CuSiO3 (Imm2); SevenNet-0 (machine-learned potential); unit cell volume (20 atoms): 178.4 Å³
Cs2GeCl5Br (I4mm); PET-OMAD-S (machine-learned potential); unit cell volume (Z = 2): 544.4 Å³
barium ruthenium tin oxide (Ba2RuSnO6) (P4/mmm); DFT (r2SCAN); unit cell volume (Z = 1): 135.9 Å³
mercury thallium sulfide (HgTl2S) (R3m); r2SCAN+rVV10; unit cell volume (hexagonal axes, 12 atoms): 355.8 Å³
zirconium tin fluoride (ZrSnF6) (R-3); r2SCAN+U; unit cell volume (hexagonal axes, 24 atoms): 496.1 Å³
Sc2AlN3 (C2/m); WC; unit cell volume (24 atoms): 249.9 Å³
Sn2PbCdSeTe3 (Pmmm); DFT (PBEsol); unit cell volume (8 atoms): 233.4 Å³
Hg3Be2Se5 (R3m); optPBE-vdW; unit cell volume (hexagonal axes, Z = 3): 760.0 Å³